Simulation summary

## CaLa₂Ni₂ (P4/mbm, tetragonal)
DFT-r2SCAN results
optical reflectivity R at 450 nm: 52 %
optical reflectivity R at 550 nm: 61 %
optical reflectivity R at 633 nm: 58 %
optical reflectivity R at 650 nm: 58 %

## Ti₄SiAsN₂ (P-6m2, hexagonal)
DFT-r2SCAN results
optical reflectivity R at 450 nm: 54 %
optical reflectivity R at 550 nm: 57 %
optical reflectivity R at 633 nm: 58 %
optical reflectivity R at 650 nm: 57 %